tetragonal magnesium cobalt antimonide (MgCoSb) [P4/nmm] was studied in r2SCAN meta-GGA, where its volume equals 18.2 Å³ per atom. Within r2SCAN with spin–orbit coupling, holes in monoclinic CsTa(PO₄)₂ [C2/m] (remark: The holes are so heavy that they may hop rather than move in bands, which the calculation assumes) is found to have a Seebeck coefficient at 600 K (doping 1e+18 per cm³) of 786 μV/K, a Seebeck coefficient at 600 K (doping 1e+19 per cm³) of 588 μV/K, a Seebeck coefficient at 600 K (doping 1e+20 per cm³) of 390 μV/K and a Seebeck coefficient at 600 K (doping 1e+21 per cm³) of 195 μV/K. trigonal ordered W₀.₅Mo₀.₅Te₀.₅SeS₀.₅ [P3m1] was studied in r2SCAN+rVV10, where its elastic constant (C11) equals 186 GPa, its elastic constant (C12) equals 47.9 GPa, its elastic constant (C13) equals 11.5 GPa, its elastic constant (C33) equals 50.4 GPa, its elastic constant (C44) equals 16.3 GPa and its elastic constant (C14) equals -0.1 GPa. tetragonal Ba-Sr-Zn compound BaSrZn [P4/mmm] was studied in r2SCAN meta-GGA, where its field gradient's asymmetry (Ba) equals 0.00 and its field gradient's asymmetry (Sr) equals 0.00. monoclinic ordered CSi₀.₅Ge₁.₅ [Cm] was studied in DFT (PBEsol), where its formation energy equals 0.41 eV per atom. CoPt6Ni5 [Immm] was studied in EAM (force field), where its volume equals 12.7 Å³ per atom. Within r2SCAN+rVV10, orthorhombic barium plutonium selenide (BaPu₂Se₄) [Cmcm] is found to have a nearest neighbours (Pu–Se) of 2.83 Å and a nearest neighbours (Ba–Se) of 3.18 Å. Within r2SCAN meta-GGA, tetragonal calcium magnesium rhodium phosphide (Ca₂MgRh₄P₃) [P-4m2] is found to have a permittivity at 633 nm (ε1) of -1.1 and a permittivity at 633 nm (ε2) of 17. Suzuki-phase Na₆FeCl₈ was studied in HSE06 hybrid DFT, where its sizes of the largest moments within atomic spheres (Fe) equals 3.65 μB. PuOF [P4/nmm] was studied in r2SCAN meta-GGA, where its elastic constant (C11) equals 198 GPa, its elastic constant (C12) equals 97.5 GPa, its elastic constant (C13) equals 75.3 GPa, its elastic constant (C33) equals 207 GPa, its elastic constant (C44) equals 35.1 GPa and its elastic constant (C66) equals 78.1 GPa. Within r2SCAN+rVV10, glassy Ta₀.₆₇Hf₀.₃₃O₂.₃₃₅ (remark: a learned potential made the glass) is found to have a mean Born charge (Hf) of 5.19 e, a mean Born charge (O) of -2.47 e and a mean Born charge (Ta) of 6.03 e. Within r2SCAN meta-GGA, SmMoO4Cl [C2/m] (at 300 K) is found to have a frequency below which heat is carried (50%) of 42 cm-1 and a frequency below which heat is carried (90%) of 174 cm-1.